When BaF10Zr2 (C2/c, #15) is calculated with r²SCAN, the mean Bader basin volume (Ba) is 24.6 Å³, the mean Bader basin volume (Zr) is 9.7 Å³ and the mean Bader basin volume (F) is 15.3 Å³. When B2Hf2In (Cmmm, #65) is calculated with r²SCAN, the mean Bader basin volume (Hf) is 14.1 Å³, the mean Bader basin volume (In) is 25.1 Å³ and the mean Bader basin volume (B) is 10.4 Å³. We ran r2SCAN+rVV10 on C5H5AuClNO (P-1) and found that its mean Bader basin volume (N) is 15.3 Å³, its mean Bader basin volume (H) is 5.2 Å³, its mean Bader basin volume (Au) is 29.7 Å³, its mean Bader basin volume (C) is 10.4 Å³, its mean Bader basin volume (O) is 14.5 Å³ and its mean Bader basin volume (Cl) is 32.7 Å³. We ran r²SCAN on InSn4S5 (I4/m) and found that its mean Bader basin volume (In) is 20.1 Å³, its mean Bader basin volume (Sn) is 22.3 Å³ and its mean Bader basin volume (S) is 26.5 Å³. When Na4Al3Ta(PO4)6 (P1) is calculated with r²SCAN, the mean Bader basin volume (Na) is 8.5 Å³, the mean Bader basin volume (Al) is 3.2 Å³, the mean Bader basin volume (Ta) is 8.8 Å³, the mean Bader basin volume (P) is 2.7 Å³ and the mean Bader basin volume (O) is 15.6 Å³. We ran r²SCAN on FeRh2 (I41/amd) and found that its mean Bader basin volume (Fe) is 10.3 Å³ and its mean Bader basin volume (Rh) is 14.9 Å³. We ran r²SCAN on Mn3Pt5 (Cmmm, #65) and found that its mean Bader basin volume (Mn) is 10.0 Å³ and its mean Bader basin volume (Pt) is 17.7 Å³. We ran r²SCAN on Ga5PtSc6 (Cmmm, #65) and found that its mean Bader basin volume (Sc) is 11.8 Å³, its mean Bader basin volume (Pt) is 29.1 Å³ and its mean Bader basin volume (Ga) is 24.6 Å³. When Sc2CoSi2 (Pbam) is calculated with r²SCAN, the mean Bader basin volume (Sc) is 11.1 Å³, the mean Bader basin volume (Co) is 17.5 Å³ and the mean Bader basin volume (Si) is 19.6 Å³. We ran r²SCAN on Ca2IrCuAl (Imm2) and found that its mean Bader basin volume (Ca) is 14.4 Å³, its mean Bader basin volume (Ir) is 36.3 Å³, its mean Bader basin volume (Cu) is 22.9 Å³ and its mean Bader basin volume (Al) is 15.4 Å³. When In2ScZr9 (P4/mmm, #123) is calculated with r²SCAN, the mean Bader basin volume (Sc) is 13.4 Å³, the mean Bader basin volume (Zr) is 22.4 Å³ and the mean Bader basin volume (In) is 28.9 Å³. We ran r²SCAN on Cu4Sc2Zn5 (Fmmm, #69) and found that its mean Bader basin volume (Sc) is 12.2 Å³, its mean Bader basin volume (Cu) is 16.1 Å³ and its mean Bader basin volume (Zn) is 15.8 Å³. We ran r²SCAN on GaPdZr2 (P4/mmm, #123) and found that its mean Bader basin volume (Zr) is 15.7 Å³, its mean Bader basin volume (Pd) is 22.4 Å³ and its mean Bader basin volume (Ga) is 20.0 Å³. We ran r²SCAN on Mo3NaSe3 (P6_3/m, #176) and found that its mean Bader basin volume (Na) is 10.6 Å³, its mean Bader basin volume (Mo) is 14.6 Å³ and its mean Bader basin volume (Se) is 31.7 Å³. When Hf2ZrNb (P4/mmm) is calculated with r²SCAN, the mean Bader basin volume (Hf) is 20.8 Å³, the mean Bader basin volume (Zr) is 21.5 Å³ and the mean Bader basin volume (Nb) is 22.7 Å³. When GeMn3 (Pm-3n, #223) is calculated with r²SCAN, the mean Bader basin volume (Mn) is 12.6 Å³ and the mean Bader basin volume (Ge) is 18.3 Å³. When NbS2 (P-6m2) is calculated with r2SCAN+rVV10, the mean Bader basin volume (Nb) is 12.6 Å³ and the mean Bader basin volume (S) is 26.0 Å³. We ran r²SCAN on CuNiPdSb (F-43m, #216) and found that its mean Bader basin volume (Ni) is 12.3 Å³, its mean Bader basin volume (Pd) is 16.0 Å³, its mean Bader basin volume (Cu) is 11.7 Å³ and its mean Bader basin volume (Sb) is 17.8 Å³. We ran r2SCAN+U on O11PbV6 (C2/m, #12) and found that its mean Bader basin volume (Pb) is 19.8 Å³, its mean Bader basin volume (V) is 7.6 Å³ and its mean Bader basin volume (O) is 11.6 Å³. We ran r²SCAN on Heusler LuCu2In (Fm-3m) and found that its mean Bader basin volume (Lu) is 14.3 Å³, its mean Bader basin volume (Cu) is 16.8 Å³ and its mean Bader basin volume (In) is 20.6 Å³. We ran r²SCAN on Sc4SiN3 (P63/mmc) and found that its mean Bader basin volume (Sc) is 9.4 Å³, its mean Bader basin volume (Si) is 25.4 Å³ and its mean Bader basin volume (N) is 14.2 Å³.